{"formula": "LiCaInF6", "sg": "P-31c", "xc": "PBE", "unit-cell volume (18 atoms) [Å³]": 249.2}
{"formula": "VNiB2", "sg": "Pnma", "xc": "r2SCAN", "conventional cell volume [Å³]": 137.0, "number of atoms in the cell": 16}
{"formula": "Sr2YTaO6 (strontium yttrium tantalate)", "sg": "P2_1/c, no. 14", "xc": "r2SCAN+D3(BJ)-ATM", "unit cell volume [Å³]": 279.9, "number of atoms in the cell": 20}
{"formula": "ZrNbCSn", "sg": "P-3m1", "xc": "HSE06", "unit cell volume [Å³]": 133.6, "number of atoms in the cell": 8}